First-principles data

Calculations on RbSnSb in R3m with r²SCAN yield a unit-cell volume (hexagonal axes) of 354.2 Å³ and a number of atoms in the cell of 9.

Calculations on Cd3ZnSe3Te in P3m1 with LDA yield a unit-cell volume (8 atoms) of 218.1 Å³.

With r²SCAN, we obtain for Nd₃TaO₇ in C222₁ a unit-cell volume of 646.8 Å³, a number of formula units Z of 4 and a volume per atom of 14.70 Å³.

With PBE, we obtain for CdGeN₂ in R3̄m a unit-cell volume (hexagonal axes) of 137.0 Å³, a number of formula units Z of 3 and a volume per atom of 11.41 Å³.

Calculations on MgO in F-43m with PET-OMat-S (machine-learned potential) yield a unit-cell volume (8 atoms) of 98.31 Å³.

Calculations on MgSi₄C₄O in P3m1 with r2SCAN+rVV10 yield a unit-cell volume of 102.2 Å³, a number of atoms in the cell of 10 and a volume per atom of 10.22 Å³.

Calculations on Zr₂TiAg in P4/mmm with r²SCAN yield a unit-cell volume of 80.32 Å³ and a number of atoms in the cell of 4.

Calculations on Zr₂TeSe in Pmc2₁ with PBEsol yield a unit-cell volume of 175.7 Å³ and a number of formula units Z of 2.